Calculated properties

Calculations on La2S3 (Pnma) with DFT-LDA yield a cell volume V (20 atoms) of 471.4 Å³ and a volume per atom of 23.57 Å³.

Calculations on alpha-gallium oxide (R-3c) with r²SCAN+D3(BJ) yield a cell volume V (hexagonal axes, 30 atoms) of 292.6 Å³.

Calculations on CaLaY14 (Amm2) with r²SCAN yield a cell volume V (Z = 2) of 1096 Å³ and a volume per atom of 34.26 Å³.

Calculations on La4OsRhFe2Si8 (Cm) with optPBE-vdW yield a cell volume V (32 atoms) of 606.5 Å³ and a volume per atom of 18.95 Å³.

With PET-OMAD-S (machine-learned potential), we obtain for sodium diselenide (NaSe) (P6_3/mmc) a cell volume V of 197.6 Å³ and a number of atoms in the cell of 8.

Calculations on vacancy-ordered double perovskite cesium hafnium chloride with SevenNet-l3i5 (machine-learned potential) yield a cell volume V (36 atoms) of 1241 Å³.

Calculations on ScPdAg (Fmm2) with r²SCAN-L yield a cell volume V (12 atoms) of 215.3 Å³ and a volume per atom of 17.94 Å³.

Calculations on Tl2Cu6Zn2Te9 (Immm) with r²SCAN yield a cell volume V of 1004 Å³ and a number of formula units Z of 2.

Calculations on MgHgZn2Te4 (I-4) with r²SCAN+rVV10 yield a cell volume V (16 atoms) of 494.7 Å³.

With r²SCAN, we obtain for GdPtSn (P-62m) a cell volume V of 198.2 Å³ and a number of formula units Z of 3.

Calculations on AuMgCu2 (P4/mmm) with GGA-PBEsol yield a cell volume V (Z = 1) of 56.63 Å³ and a volume per atom of 14.16 Å³.

With GGA-PBE, we obtain for Nd8CoGa3 (P63mc) a cell volume V (Z = 2) of 669.6 Å³.

With r²SCAN, we obtain for epsilon-iron a cell volume V of 19.73 Å³, a number of atoms in the cell of 2 and a volume per atom of 9.863 Å³.

With r²SCAN, we obtain for RbGaTe2 (I4/mcm) a cell volume V of 557.4 Å³ and a number of atoms in the cell of 16.

Calculations on BaSbO3 (C2/m) with HSE yield a cell volume V of 303.1 Å³ and a number of formula units Z of 4.

Calculations on FeCoB2 (Amm2) with GGA-PBE yield a cell volume V (Z = 2) of 62.96 Å³.

Calculations on diamond cubic silicon with revPBE yield a cell volume V of 164.5 Å³ and a number of atoms in the cell of 8.

With r²SCAN, we obtain for Ba2Ti11O24 (P1) a cell volume V (37 atoms) of 449.9 Å³.

Calculations on Ti2SSe3 (P2/m) with rVV10 yield a cell volume V of 265.2 Å³ and a number of formula units Z of 2.

Calculations on barium stannate (BaSnO3) (Cmcm) with GGA-PBEsol yield a cell volume V of 874.4 Å³, a number of formula units Z of 12 and a volume per atom of 14.57 Å³.

With GGA-PBEsol, we obtain for SrW4O12 (Im-3m) a cell volume V of 452.5 Å³ and a number of formula units Z of 2.

With r²SCAN+rVV10, we obtain for Zr4Ti2TaMoSe16 (C2/m) a cell volume V (Z = 2) of 1151 Å³ and a volume per atom of 23.98 Å³.

Calculations on beta-Ga2Se3 (Cc) with PET-OMat-S (machine-learned potential) yield a cell volume V of 524.0 Å³ and a number of formula units Z of 4.

With r²SCAN, we obtain for AlB2-type niobium diboride (P6/mmm) a cell volume V of 27.72 Å³ and a number of atoms in the cell of 3.